Simulation summary

Within HSE06, a Sr substitutional on Zr neighboring a La substitutional on Zr in baddeleyite (ZrO2) is found to have an Eb (isolated defects minus complex) for La_Zr^- + Sr_Zr^2- -> (La_Zr-Sr_Zr)^3- of -0.18 eV.
Within PBE0, a Hf vacancy neighboring a Ti substitutional on Hf in hafnium oxide HfO2 in Pca2_1 (remark: Ti_Hf–v_Hf(+2) can rearrange into a lower defect; the host may rearrange around Ti_Hf–v_Hf(+2); Ti_Hf–v_Hf can rearrange into a lower defect; the host may rearrange around Ti_Hf(+2); v_Hf(0) can rearrange into a lower defect; the host may rearrange around v_Hf(0); v_Hf can rearrange into a lower defect) is found to have an Eb (isolated defects minus complex) for Ti_Hf^2+ + V_Hf^0 -> (Ti_Hf-V_Hf)^2+ of 0.62 eV.